Simulation summary

r²SCAN gives the In5Ba3Li2(110) surface (space group P4/mbm) (remark: on (110), N next to Ba, H to Ba and In) a barrier to splitting adsorbed NH3 in r2SCAN of 1.12 eV, a barrier to splitting gaseous NH3 in r2SCAN of 0.34 eV, an energy of NH3's fragments side by side in r2SCAN of -0.72 eV and a transition-state energy for splitting NH3 in r2SCAN of 0.341 eV.